wurtzite indium nitride [P6_3mc, hexagonal] was studied in RPBE, where its unit cell volume equals 65.38 Å³ and its number of atoms in the cell equals 4.
VMoSi [Ima2, orthorhombic] was studied in r²SCAN, where its unit cell volume equals 165.4 Å³ and its number of atoms in the cell equals 12.
Within TM, Tl2CrF6 [P-3m1] (remark: doubtful: the cell isn't fully relaxed) is found to have a unit cell volume of 131.9 Å³ and a number of atoms in the cell of 9.
spinel CdIn2O4 [Fd-3m] was studied in HSE06, where its unit cell volume equals 781.3 Å³ and its number of formula units Z equals 8.
Within r²SCAN, Zr2Si3 [Fmmm, orthorhombic] is found to have a unit cell volume of 686.0 Å³ and a number of formula units Z of 8.
SnS [C2/m] was studied in HSE06+D3, where its unit cell volume (16 atoms) equals 367.4 Å³.
Bi2RuAlO6 [P4/mmm, tetragonal] was studied in PBEsol, where its unit cell volume (Z = 1) equals 113.7 Å³.
Within PBE+D3(BJ), HfTi4S3Se7 [P3m1, trigonal] is found to have a unit cell volume of 306.6 Å³ and a number of formula units Z of 1.
Within PBE, LuScGaAlO6 [Cm] is found to have a unit cell volume of 228.5 Å³ and a number of atoms in the cell of 20.
rock-salt barium sulfide [Fm-3m, cubic] was studied in revTPSS, where its unit cell volume (Z = 4) equals 264.9 Å³.
Within r²SCAN, Pd8AgSn2 [Immm] is found to have a unit cell volume (22 atoms) of 364.1 Å³.
Within r²SCAN, ScIrPtIn [I-4m2, tetragonal] is found to have a unit cell volume of 135.0 Å³ and a number of formula units Z of 2.
CoTi4I3 [Amm2, orthorhombic] was studied in r²SCAN, where its unit cell volume equals 908.2 Å³, its number of formula units Z equals 4 and its volume per atom equals 28.38 Å³.
Within r²SCAN, MgS (magnesium sulfide) [P6_3mc, hexagonal] is found to have a unit cell volume (Z = 6) of 272.3 Å³.
Within r²SCAN, SrMg2Si2O7 [C2/c, monoclinic] is found to have a unit cell volume (Z = 8) of 1203 Å³.
Within PBEsol, MgIr2Ge [Fm-3m, cubic] is found to have a unit cell volume (16 atoms) of 224.9 Å³.
Within r²SCAN, Ti5Mo [P-1] is found to have a unit cell volume of 100.8 Å³ and a number of atoms in the cell of 6.
Within r2SCAN+rVV10, Na2Te [Fm-3m] is found to have a unit cell volume of 378.0 Å³ and a number of atoms in the cell of 12.
Within r2SCAN+D3(BJ)-ATM, MoSi3C4 [Cm, monoclinic] is found to have a unit cell volume of 175.4 Å³, a number of formula units Z of 2 and a volume per atom of 10.96 Å³.
LaBr2Cl [Pm, monoclinic] was studied in r2SCAN+D3(BJ)-ATM, where its unit cell volume (8 atoms) equals 236.2 Å³.
In5Ga2BN8 [P3m1, trigonal] was studied in MACE-MPA-0 (machine-learned potential), where its unit cell volume equals 220.6 Å³ and its number of atoms in the cell equals 16.
Within HSE06, Ca2MgWO6 (calcium magnesium tungstate) [P2_1/c, monoclinic] is found to have a unit cell volume of 231.4 Å³ and a number of formula units Z of 2.
Nb2S5 [C2/m, monoclinic] was studied in vdW-DF3-opt2, where its unit cell volume (Z = 2) equals 406.0 Å³ and its volume per atom equals 29.00 Å³.
Within LDA, ordered Hf0.875Zr0.125C [C2/m, monoclinic] is found to have a unit cell volume of 385.4 Å³ and a number of atoms in the cell of 32.
Zr6CSb [R-3] was studied in HSE06, where its unit cell volume (hexagonal axes) equals 500.6 Å³ and its number of formula units Z equals 3.
Ag2TaNbTe5 [P3m1, trigonal] was studied in r2SCAN+rVV10, where its unit cell volume equals 235.5 Å³ and its number of formula units Z equals 1.
NaHHf2O5 [Cm] was studied in r2SCAN+D3(BJ), where its unit cell volume equals 225.4 Å³ and its number of formula units Z equals 2.
Within r2SCAN+U, AuWSbO6 [P4_2/mnm, tetragonal] is found to have a unit cell volume of 482.0 Å³ and a number of atoms in the cell of 36.
Within PW91, InGaTe2 [R-3m, rhombohedral] is found to have a unit cell volume (hexagonal axes) of 348.2 Å³ and a number of formula units Z of 3.
MgOs2Si [P4/mmm, tetragonal] was studied in PBE, where its unit cell volume equals 56.72 Å³ and its number of atoms in the cell equals 4.
CaMg4Ag5 [P4/mmm, tetragonal] was studied in r²SCAN, where its unit cell volume equals 193.6 Å³ and its number of atoms in the cell equals 10.
Within r²SCAN, SrMg2As2 [P-3m1, trigonal] is found to have a unit cell volume of 125.2 Å³ and a number of atoms in the cell of 5.